Calculated properties

Compound  Symmetry  Theory  N type limit below conduction band [eV]
CsAsSe$_2$  Pbca, #61  r²SCAN+rVV10 with HSE06 band edges  0.34
RbTi$_2$Br$_9$  P2/c, #13  r²SCAN+rVV10 with HSE06 band edges  0.32